First-principles data

Crystal  Symmetry  Functional  Longest O bond length in the first coordination shell [Å]
UBa₂Na₂O₂S₄  P-1  hybrid DFT (HSE06)  1.851